Simulation summary

r²SCAN+rVV10 run on C12H10Cd2N16 (P-1) finished: rate of change of the band gap with pressure = 4.3 meV/GPa, calculated dE_g/d ln V = -0.07 eV, calculated hydrostatic deformation potential of the lowest direct gap (dE/d ln V) = 0.32 eV, bulk modulus B = 17.1 GPa
r²SCAN run on Cu2InAlSe4 (I-42m) finished: rate of change of the band gap with pressure = 54.0 meV/GPa, calculated dE_g/d ln V = -3.62 eV, calculated hydrostatic deformation potential of the lowest direct gap (dE/d ln V) = -3.62 eV, bulk modulus B = 67.0 GPa
r²SCAN run on Ba3Y2WO9 (P-3m1) finished: rate of change of the band gap with pressure = -2.3 meV/GPa, calculated dE_g/d ln V = 0.30 eV, calculated hydrostatic deformation potential of the lowest direct gap (dE/d ln V) = 0.42 eV, bulk modulus B = 132 GPa
r²SCAN run on Ga2SeS2 (Cc) finished: rate of change of the band gap with pressure = 70.3 meV/GPa, calculated dE_g/d ln V = -2.51 eV, calculated hydrostatic deformation potential of the lowest direct gap (dE/d ln V) = -2.51 eV, bulk modulus B = 35.7 GPa
r²SCAN+rVV10 run on monoclinic Cs₂SiSe₃ (C2/m, No. 12) finished: rate of change of the band gap with pressure = 33.3 meV/GPa, calculated dE_g/d ln V = -0.52 eV, calculated hydrostatic deformation potential of the lowest direct gap (dE/d ln V) = -0.94 eV, bulk modulus B = 15.7 GPa
r²SCAN+rVV10 run on triclinic C₁₈H₈B₂N₄S₄ (P1̄, No. 2) finished: rate of change of the band gap with pressure = 33.4 meV/GPa, calculated dE_g/d ln V = -0.38 eV, calculated hydrostatic deformation potential of the lowest direct gap (dE/d ln V) = -0.80 eV, bulk modulus B = 11.4 GPa
r²SCAN+rVV10 run on C3HClS3 (P21/c) finished: rate of change of the band gap with pressure = -53.4 meV/GPa, calculated dE_g/d ln V = 0.63 eV, calculated hydrostatic deformation potential of the lowest direct gap (dE/d ln V) = 0.06 eV, bulk modulus B = 11.8 GPa
r²SCAN run on Cu2GaAlSe4 (I-42m) finished: rate of change of the band gap with pressure = 61.5 meV/GPa, calculated dE_g/d ln V = -4.41 eV, calculated hydrostatic deformation potential of the lowest direct gap (dE/d ln V) = -4.41 eV, bulk modulus B = 71.7 GPa
r²SCAN run on CuTiF6 (P-1) finished: rate of change of the band gap with pressure = -34.9 meV/GPa, calculated dE_g/d ln V = 0.65 eV, calculated hydrostatic deformation potential of the lowest direct gap (dE/d ln V) = 0.67 eV, slope of ln(magnetic moment) vs. ln(volume) = -0.04, bulk modulus B = 18.6 GPa
r²SCAN run on YCo(CN)6 (P63/mmc) finished: rate of change of the band gap with pressure = 25.9 meV/GPa, calculated dE_g/d ln V = -1.42 eV, bulk modulus B = 55.1 GPa
r²SCAN run on rhombohedral Be₂BO₃F (R3̄c, No. 167) finished: rate of change of the band gap with pressure = 18.1 meV/GPa, calculated dE_g/d ln V = -2.19 eV, calculated hydrostatic deformation potential of the lowest direct gap (dE/d ln V) = -2.19 eV, bulk modulus B = 121 GPa
r²SCAN+U run on rhombohedral HfMn₂CaO₆ (R3, No. 146) finished: rate of change of the band gap with pressure = -29.3 meV/GPa, calculated dE_g/d ln V = 4.11 eV, calculated hydrostatic deformation potential of the lowest direct gap (dE/d ln V) = 4.50 eV, slope of ln(magnetic moment) vs. ln(volume) = 0.14, bulk modulus B = 140 GPa
r²SCAN run on AgGaSiO4 (I-4) finished: rate of change of the band gap with pressure = -11.7 meV/GPa, calculated dE_g/d ln V = 1.02 eV, calculated hydrostatic deformation potential of the lowest direct gap (dE/d ln V) = 0.06 eV, bulk modulus B = 87.1 GPa
r²SCAN+rVV10 run on trigonal Cd₂SeS (P3m1, No. 156) finished: rate of change of the band gap with pressure = 36.7 meV/GPa, calculated dE_g/d ln V = -2.12 eV, calculated hydrostatic deformation potential of the lowest direct gap (dE/d ln V) = -2.12 eV, bulk modulus B = 57.9 GPa
r²SCAN run on Ca2AuAs (Fm-3m) finished: rate of change of the band gap with pressure = -22.1 meV/GPa, calculated dE_g/d ln V = 1.23 eV, calculated hydrostatic deformation potential of the lowest direct gap (dE/d ln V) = -0.89 eV, bulk modulus B = 55.6 GPa
r²SCAN+rVV10 run on CsDyS2 (P63/mmc) (remark: 4f levels left out) finished: rate of change of the band gap with pressure = -38.4 meV/GPa, calculated dE_g/d ln V = 1.85 eV, bulk modulus B = 48.1 GPa